Calculated properties

crystal & symmetry & system & experiment & theory & remark & net magnetic moment [μB/atom] \\
\hline
L12 PtNi$_{3}$ & - & - & saturation moment per atom = 0.415 μB (Cu3Au type, 0 K, ordered state) & PBEsol & - & 0.59 \\
SrZrN$_{2}$ & R$\bar{3}$m & - & - & HSE06 & - & 0.00 \\
CrAl$_{4}$ & I4/m & magnetic ordering: ferromagnetic & - & r²SCAN & doubtful: it relaxed to a cell whose proportions differ from the given one's by over 8% & 0.52 \\
La4CuGe3 & Pmm2 & - & - & r²SCAN & - & 0.01 \\